DFT results

Crystal; Functional; Remark; Result
rhombohedral BaTiO3(11-20) grown on BaGeF6(01-12); r2SCAN+rVV10; -; "separation work 1.05 J/m²; shortest film–substrate distance 2.23 angstrom; interface dipole 0.06 eV"
InGaN2(100) [wurtzite (11-20)] grown on InN(10-10); r2SCAN+rVV10; -; "separation work 1.68 J/m²; shortest film–substrate distance 2.16 angstrom; interface dipole -0.30 eV"
V2AlC(0001) grown on BAs(110); r2SCAN+rVV10; this method failed a lab check: work of separation; separation work 3.59 J/m²
P21/c XeF3(010) on F-43m CdSe(100); r2SCAN+rVV10; -; "separation work 1.62 J/m²; shortest film–substrate distance 1.82 angstrom; interface dipole -0.89 eV"
Cu(110) grown on CaO2H2(0001); r2SCAN+rVV10; this method failed a lab check: work of separation; separation work 0.536 J/m²
Fm-3m Ba2MgWO6(110) on F-43m InP(110); r2SCAN+rVV10; -; "separation work 0.70 J/m²; shortest film–substrate distance 2.16 angstrom; interface dipole -0.98 eV"
Pt(100) grown on ZrSi2(010), lattice match 3; r2SCAN+rVV10; -; "separation work 5.29 J/m²; shortest film–substrate distance 2.32 angstrom; contact potential difference 0.421 eV"
Nb3S4(10-10) grown on Ti2GaC(0001); r2SCAN+rVV10; -; "separation work 3.17 J/m²; shortest film–substrate distance 2.28 angstrom; contact potential difference 0.0826 eV"
ZrGeO4(112) grown on V2O5(001); r2SCAN+rVV10; -; "separation work 0.47 J/m²; shortest film–substrate distance 1.97 angstrom; interface dipole 0.62 eV"
Pt(111) grown on TaTe4(110), lattice match 4; r2SCAN+rVV10; -; "separation work 1.40 J/m²; shortest film–substrate distance 2.54 angstrom; contact potential difference 1.98 eV"
Zr5Te6(10-11) grown on MoP(0001); r2SCAN+rVV10; -; "separation work 2.44 J/m²; shortest film–substrate distance 2.60 angstrom; contact potential difference -0.19 eV"
SiSe2(010) grown on InAs(110), lattice match 3; r2SCAN+rVV10; -; "separation work 0.240 J/m²; shortest film–substrate distance 3.21 angstrom; interface dipole -0.405 eV"
R-3 MgPdF6(11-20) on P42/mnm GeO2(100); r2SCAN+rVV10; -; "separation work 0.620 J/m²; shortest film–substrate distance 2.00 angstrom; interface dipole -0.261 eV"
I4/mmm MoSi2(110) on Pm-3m HoTl(111); r2SCAN+rVV10; -; "separation work 2.36 J/m²; shortest film–substrate distance 2.54 angstrom; contact potential difference 1.26 eV"
bilayer MnSb2Te4; r2SCAN+rVV10; this method failed a lab check: work of separation; interfacial work of separation 0.316 J/m²
Re(0001) grown on KNdTe2(0001); r2SCAN+rVV10; this method failed a lab check: work of separation; separation work 0.401 J/m²
PtGe(001) grown on TiN(100); r2SCAN+rVV10; -; "separation work 1.27 J/m²; shortest film–substrate distance 2.02 angstrom; contact potential difference 1.97 eV"
Cu(001)/SnO2(101) interface; r2SCAN+rVV10; this method failed a lab check: a work of adhesion's change between two substrates; "ideal work of separation (W_sep) 1.90 J/m²; W_adh (upper limit 2 × metal surface energy) 1.90 J/m²; θ_c 93 deg"
CuGaO2(01-12) grown on NiO(100); r2SCAN+rVV10; -; "separation work 1.83 J/m²; shortest film–substrate distance 1.96 angstrom; interface dipole 1.07 eV"
Ni(100) grown on TaC(100); r2SCAN+rVV10; -; "separation work 3.49 J/m²; shortest film–substrate distance 1.93 angstrom; contact potential difference 1.42 eV"
Mo2C(010) grown on Na2S(111); r2SCAN+rVV10; this method failed a lab check: work of separation; separation work 0.957 J/m²
Xe(110) grown on Ca2SiO4(100); r2SCAN+rVV10; -; "separation work 0.171 J/m²; shortest film–substrate distance 3.37 angstrom; interface dipole -0.0169 eV"
P6/mmm SrPd5(10-10) on Fm-3m MgO(100); r2SCAN+rVV10; this method failed a lab check: work of separation; separation work 0.882 J/m²
CaF2(111) grown on InSe(0001) [P63/mmc]; r2SCAN+rVV10; -; "separation work 0.329 J/m²; shortest film–substrate distance 3.25 angstrom; interface dipole 0.129 eV"